compound & space group & system & method & remark & result \\
\hline
Ba2ScO3F & I4mm, #107 & Cl_O, 2a site at (0, 0, 0.48) & r²SCAN with HSE06 band edges & further charges may be stable & ZPL (h⁺ capture at q = 0) 4.80 eV; relaxation energy for hole capture in charge state 0 0.82 eV; mean phonon energy ħω for hole capture at q = 0 70 meV; lower-bound Huang-Rhys factor for capture of a hole by the defect with charge 0 11.6; classical barrier for nonradiative hole capture in charge state 0 4.87 eV; luminescence band maximum for radiative capture of a hole by the defect with charge 0 3.98 eV \\
MgAs4 & P4_12_12, #92 & Si_As, Wyckoff position 8b at (0.07, 0.68, 0.8) & r²SCAN with HSE06 band edges & - & ZPL energy for electron capture by the 0 charge state 1.12 eV; E_rel (e⁻ capture at q = 0) 0.37 eV; avg. phonon energy (e⁻ capture at q = 0) 29 meV; lower limit on the Huang–Rhys factor for electron capture by a center of charge 0 12.9; classical CC-diagram barrier to nonradiative electron trapping by a defect of charge 0 0.39 eV; emission peak energy for radiative electron capture in charge state 0 0.76 eV \\
SiO2 & C222_1, #20 & B_Si & r²SCAN with HSE06 band edges & further charges may be stable & ZPL energy for electron capture by the 0 charge state 4.38 eV; E_rel (e⁻ capture at q = 0) 1.40 eV; avg. phonon energy (e⁻ capture at q = 0) 110 meV; classical CC-diagram barrier to nonradiative electron trapping by a defect of charge 0 1.59 eV; emission peak energy for radiative electron capture in charge state 0 2.98 eV; emission linewidth at 300 K for electron capture by the 0 charge state 0.94 eV \\
NaZnP & P4/nmm, #129 & H_i & r²SCAN with HSE06 band edges & - & ZPL energy for electron capture by the 0 charge state 1.17 eV; E_rel (e⁻ capture at q = 0) 1.29 eV \\
MgTa2O6 & Pbcn, #60 & Ta_Mg & r²SCAN with HSE06 band edges & further charges may be stable & ZPL (h⁺ capture at q = +2) 4.23 eV; relaxation energy for hole capture in charge state +2 0.63 eV; mean phonon energy ħω for hole capture at q = +2 92 meV; lower-bound Huang-Rhys factor for capture of a hole by the defect with charge +2 6.9; classical barrier for nonradiative hole capture in charge state +2 5.17 eV; luminescence band maximum for radiative capture of a hole by the defect with charge +2 3.61 eV \\
GaAlO3 & Pna2_1, #33 & Cr_Ga, 4a site at (0.18, 0.15, 0) & r²SCAN with HSE06 band edges & - & ZPL energy for electron capture by the +1 charge state 2.69 eV; E_rel (e⁻ capture at q = +1) 1.51 eV; avg. phonon energy (e⁻ capture at q = +1) 81 meV; lower limit on the Huang–Rhys factor for electron capture by a center of charge +1 18.7; classical CC-diagram barrier to nonradiative electron trapping by a defect of charge +1 0.23 eV; emission peak energy for radiative electron capture in charge state +1 1.18 eV \\
La3ZnAlS7 & P6_3, #173 & La_Zn & r²SCAN with HSE06 band edges & - & ZPL (h⁺ capture at q = 0) 2.67 eV; relaxation energy for hole capture in charge state 0 0.78 eV; mean phonon energy ħω for hole capture at q = 0 25 meV; lower-bound Huang-Rhys factor for capture of a hole by the defect with charge 0 31.3; classical barrier for nonradiative hole capture in charge state 0 1.14 eV; luminescence band maximum for radiative capture of a hole by the defect with charge 0 1.89 eV \\
YOF & P2_1/c, #14 & C_O & r²SCAN with HSE06 band edges & further charges may be stable & ZPL energy for electron capture by the +1 charge state 3.60 eV; E_rel (e⁻ capture at q = +1) 3.42 eV; avg. phonon energy (e⁻ capture at q = +1) 18 meV; lower limit on the Huang–Rhys factor for electron capture by a center of charge +1 187.6; classical CC-diagram barrier to nonradiative electron trapping by a defect of charge +1 0.00 eV \\
LiCl·H2O & Cmcm, #63 & O_i & r²SCAN with HSE06 band edges & - & ZPL energy for electron capture by the 0 charge state 3.67 eV; E_rel (e⁻ capture at q = 0) 3.97 eV \\
chalcopyrite MgSnAs2 & - & Sn_i & r²SCAN+rVV10 with HSE06 band edges & further charges may be stable & ZPL (h⁺ capture at q = +1) 0.85 eV; relaxation energy for hole capture in charge state +1 0.21 eV; luminescence band maximum for radiative capture of a hole by the defect with charge +1 0.64 eV; FWHM at 300 K of the luminescence from hole capture by a centre of charge +1 0.25 eV \\
scheelite-type CaMoO4 & I4_1/a, #88 & H_i & r²SCAN with HSE06 band edges & - & ZPL (h⁺ capture at q = 0) 3.75 eV; relaxation energy for hole capture in charge state 0 0.91 eV; mean phonon energy ħω for hole capture at q = 0 79 meV; lower-bound Huang-Rhys factor for capture of a hole by the defect with charge 0 11.5; classical barrier for nonradiative hole capture in charge state 0 2.23 eV; luminescence band maximum for radiative capture of a hole by the defect with charge 0 2.85 eV \\
Li8N2Te & I4_1md, #109 & V_Te & r²SCAN with HSE06 band edges & - & ZPL energy for electron capture by the +1 charge state 1.76 eV; E_rel (e⁻ capture at q = +1) 0.42 eV; avg. phonon energy (e⁻ capture at q = +1) 57 meV; lower limit on the Huang–Rhys factor for electron capture by a center of charge +1 7.4; classical CC-diagram barrier to nonradiative electron trapping by a defect of charge +1 1.08 eV; emission peak energy for radiative electron capture in charge state +1 1.34 eV \\
ZnSe & - & Ta_Zn & DD-RSH-CAM & - & ZPL energy for electron capture by the +2 charge state 1.93 eV; E_rel (e⁻ capture at q = +2) 0.32 eV; avg. phonon energy (e⁻ capture at q = +2) 25 meV; lower limit on the Huang–Rhys factor for electron capture by a center of charge +2 12.7; classical CC-diagram barrier to nonradiative electron trapping by a defect of charge +2 2.01 eV; emission peak energy for radiative electron capture in charge state +2 1.61 eV \\
δ-GeS2 & - & As_Ge & r²SCAN+rVV10 with HSE06 band edges & - & ZPL (h⁺ capture at q = 0) 1.71 eV; relaxation energy for hole capture in charge state 0 0.65 eV; mean phonon energy ħω for hole capture at q = 0 30 meV; lower-bound Huang-Rhys factor for capture of a hole by the defect with charge 0 21.7; classical barrier for nonradiative hole capture in charge state 0 0.43 eV; luminescence band maximum for radiative capture of a hole by the defect with charge 0 1.06 eV \\
CaGa2Se4 & I422 & N on Se's site & r²SCAN+rVV10 with HSE06 band edges & - & ZPL energy for electron capture by the 0 charge state 1.97 eV; E_rel (e⁻ capture at q = 0) 0.57 eV; avg. phonon energy (e⁻ capture at q = 0) 19 meV; lower limit on the Huang–Rhys factor for electron capture by a center of charge 0 30.9; classical CC-diagram barrier to nonradiative electron trapping by a defect of charge 0 0.85 eV; emission peak energy for radiative electron capture in charge state 0 1.40 eV \\
ScWN3 & P2_1/m, #11 & V_Sc & r²SCAN with HSE06 band edges & - & ZPL energy for electron capture by the +3 charge state 1.30 eV; E_rel (e⁻ capture at q = +3) 0.40 eV; avg. phonon energy (e⁻ capture at q = +3) 75 meV; lower limit on the Huang–Rhys factor for electron capture by a center of charge +3 5.3; classical CC-diagram barrier to nonradiative electron trapping by a defect of charge +3 0.52 eV; emission peak energy for radiative electron capture in charge state +3 0.90 eV \\